Computed values

PET-OMat-S (machine-learned potential) gives WTi3Si4 in Pmm2 a cell volume V (Z = 1) of 119.1 Å³.
r2SCAN+rVV10 predicts that Cu2CrSe4 in P-42m has a unit cell volume of 156.2 Å³ and a number of atoms in the cell of 7.
PET-OMAD-S+D3(BJ) (machine-learned potential) predicts that HfSiO4 (hafnium silicate) in #65 has a unit cell volume (Z = 2) of 119.8 Å³ and a volume per atom of 9.984 Å³.
DFT (r2SCAN) predicts that the La-Sc-Ir compound La3Sc7Ir4 in #12 has a unit-cell volume of 649.3 Å³ and a number of atoms in the cell of 28.
rigid-ion Morse (force field) gives BaAl2Si2O8 in P-3 a unit cell volume of 186.2 Å³ and a number of atoms in the cell of 13.
MACE-MPA-0 (machine-learned potential) predicts that CaNi2Si2N in #139 has a unit cell volume of 166.6 Å³ and a number of atoms in the cell of 12.
DFT (r2SCAN) predicts that Nb4N2SnS in #187 has a cell volume of 118.1 Å³ and a number of atoms in the cell of 8.
revPBE predicts that rock-salt LaSe in Fm-3m has a unit cell volume of 231.9 Å³ and a number of atoms in the cell of 8.
DFT (r2SCAN) gives LaSiO in #63 a unit cell volume of 245.2 Å³ and a number of formula units Z of 4.
PET-OMAD-S (machine-learned potential) gives YScAl2As4 (yttrium scandium aluminum arsenide) in #166 a unit cell volume (hexagonal axes) of 957.2 Å³ and a number of atoms in the cell of 48.
PET-OMat-S (machine-learned potential) gives CoCuRh4O8 (cobalt copper rhodium oxide) in #216 a cell volume V of 632.6 Å³ and a number of formula units Z of 4.
DFT (r2SCAN) gives ThPtAl3 in I4mm a volume of the unit cell (10 atoms) of 196.9 Å³.